(10-10) γ-Ba4Ta2O9 surface (space group No. 176), outermost layer 2 Ba (out of Ba2Ta2), subsurface 2 O, O, O, 2 Ta (out of Ba2Ta2) and 2 O by r²SCAN -> surface formation energy 0.83 J/m^2
strontium perrhenate (space group No. 164) by r2SCAN+rVV10 shifted to the HSE06 gap -> n(0) 1.89, high-frequency dielectric constant 3.59, n at 589 nm 1.94, birefringence in the long-wavelength limit 0.005, refractive-index anisotropy at 589 nm 0.007, Abbe number (ν_d) 31
HfZrCl8 (space group C2) by r²SCAN -> pressure dependence of the mean index of refraction d⟨n⟩/dP 53.53 10⁻³ per GPa, stress-optical constant C_max 14.72 per TPa, maximum acousto-optic figure of merit M_2 for longitudinal waves 92.14 10⁻¹⁵ s³/kg, maximum n⁷p²/(ρv) for Brillouin scattering 757.3 10⁻⁹ m² s/kg
Ag2Cu2O3 (space group Fddd), P substituting for O (next to 4 Cu), 1 in 12 by GGA-PBEsol -> energy of substitution 1.40 eV
Pd5Pt (space group No. 65) by r²SCAN -> N_4d(E_F) of Pd in states/(eV·Pd atom) 1.34, N_5d(E_F) of Pt in states/(eV·Pt atom) 1.47
Na3LiRu2O6 (space group No. 12) by r²SCAN -> m_e*[010] 9.4 mₑ, electron effective mass in a direction tilted 12 degrees from the perpendicular to the ab plane 11 mₑ, m_e* at 12° from a 32 mₑ
GaV3O8 (space group No. 8) by GW (G0W0 from r2SCAN) -> VBM splitting between the two spin channels 2.66 eV, energy separation between the spin-up and spin-down conduction band minima 0.30 eV, VBM quasiparticle weight Z 0.65, quasiparticle residue at the bottom of the conduction band 0.65
ZrTeO5 (space group C2/c), holes by r2SCAN + SOC -> Seebeck coefficient at 300 K and a carrier concentration of 1e+18 cm⁻³ 595 μV/K, Seebeck coefficient at 300 K and a carrier concentration of 1e+19 cm⁻³ 398 μV/K, Seebeck coefficient at 300 K and a carrier concentration of 1e+20 cm⁻³ 208 μV/K, Seebeck coefficient at 300 K and a carrier concentration of 1e+21 cm⁻³ 66 μV/K
CoSeCl (space group P21/m) by r2SCAN+rVV10 -> m_e* at 8° from a 0.58 mₑ, m_e*[010] 0.77 mₑ, electron effective mass in a direction tilted 8 degrees from the perpendicular to the ab plane 1.4 mₑ
SrNi2(PO4)2 (space group No. 148) by r2SCAN+U -> antiferromagnetic-to-paramagnetic transition temperature 13 K, mean-field critical temperature 23 K, Curie–Weiss temperature -22 K, spin wave (SW) bandwidth W_SW 6.0 meV, fastest spin-wave speed 3.4 km s⁻¹
ZnHgGe2P3As (space group No. 1) by GGA-PBEsol -> directionally averaged hole effective mass (harmonic mean) 0.131 mₑ
Sr2Sc2(B2O5)(BO3)2 (space group No. 2), point defect V_B, Wyckoff position 2i (0.15, 0.84, 0.9) by r2SCAN with HSE06 band edges -> zero-phonon line (ZPL) for electron capture at q = -1 3.39 eV, classical nonradiative multiphonon (NMP) barrier for electron capture in charge state -1 0.00 eV
Sc5Ir4Zn (space group No. 123) by r²SCAN -> Sc 3d orbital occupancy per atom 1.9, centroid of the occupied Sc 3d PDOS (E_F = 0) -2.74 eV, Ir 5d orbital occupancy per atom 8.1, centroid of the occupied Ir 5d PDOS (E_F = 0) -3.10 eV, Zn 3d orbital occupancy per atom 9.9, centroid of the occupied Zn 3d PDOS (E_F = 0) -7.41 eV
Ba2OAtF (space group C2/m) by r2SCAN shifted to the HSE06 gap + SOC -> n(0) 1.93, high-frequency dielectric constant 3.72, n at 589 nm 1.99, birefringence in the long-wavelength limit 0.042, refractive-index anisotropy at 589 nm 0.054, Abbe number (ν_d) 21
TiMoC2 (space group No. 160) by HSE12s -> average DOS within approximately ±0.2 eV of the Fermi level 0.036 states/eV per atom
Ba2ZnTeO6 (space group Fm-3m), holes by r2SCAN + SOC -> Seebeck coefficient at 300 K and a carrier concentration of 1e+18 cm⁻³ 745 μV/K, Seebeck coefficient at 300 K and a carrier concentration of 1e+19 cm⁻³ 546 μV/K, Seebeck coefficient at 300 K and a carrier concentration of 1e+20 cm⁻³ 350 μV/K, Seebeck coefficient at 300 K and a carrier concentration of 1e+21 cm⁻³ 162 μV/K
SrSiTeO6 (space group P312) by r²SCAN (remark: signs depend on the cell's orientation) -> ionic contribution to the electro-optic coefficient r22 0.29 pm/V, ionic contribution to the electro-optic coefficient r41 0.03 pm/V
LiAgTiF6 (space group No. 163) by r²SCAN -> principal component of the electric field gradient at the lithium site -0.031 ×10²¹ V/m², (V_xx − V_yy)/V_zz at the Li site 0.00, absolute value of the nuclear quadrupole coupling constant of lithium 0.030 MHz, Li NQR frequency ν_NQR (highest line) 0.015 MHz, principal component of the electric field gradient at the silver site -1.11 ×10²¹ V/m², (V_xx − V_yy)/V_zz at the Ag site 0.00
Rh2ZnSi (space group No. 225) by r²SCAN -> plasma frequency ω_p 5.28 eV, r.m.s. Fermi speed 6.63 ×10⁵ m/s, ρλ 14.3 ×10⁻¹⁶ Ω m²
Ba2Pd4Sn3Bi (space group No. 21), point defect Pb_Sn (5-fold site), 1 in every 9 substituted by GGA-PBEsol -> energy of substitution 0.57 eV
monoclinic Cu2GeS3 (space group Cc) by r2SCAN + SOC (remark: The undoped crystal's own electrons and holes change the coefficient by 10 μV/K or more up to 10¹⁹ per cm³ at 600 K and up to 10¹⁹ at 900 K, and the second set's often at heavier doping and lower temperature too. Those values, of which some even have their sign reversed, hang on the gap, and on giving electrons and holes the same relaxation time. r2SCAN usually makes a gap too narrow. HSE06 gives these bands a gap of 1.20 eV) -> 300 K conductivity-to-relaxation-time ratio (undoped) 0.00046 ×10¹⁸ per Ω m s, 600 K conductivity-to-relaxation-time ratio (undoped) 0.080 ×10¹⁸ per Ω m s, 900 K conductivity-to-relaxation-time ratio (undoped) 0.55 ×10¹⁸ per Ω m s
Cu2SiTe4 (space group No. 121) by r2SCAN+rVV10 -> principal component of the electric field gradient at the tellurium site 33.0 ×10²¹ V/m², (V_xx − V_yy)/V_zz at the Te site 0.05
Mn2Te2Se (space group No. 166) by r2SCAN+rVV10 -> Se 4p orbital occupancy per atom 4.9, centroid of the occupied Se 4p PDOS (E_F = 0) -3.97 eV
Sc_Ni at the NiSi(001)/Si(001) interface, 1.12 x 10^14 cm^-2 by r²SCAN (remark: another sort of site lies lower; a nearly equal site gives another shift; an idealized interface; this method failed its lab check) -> electron Schottky barrier height 0.43 eV, barrier height for hole injection from the contact 0.35 eV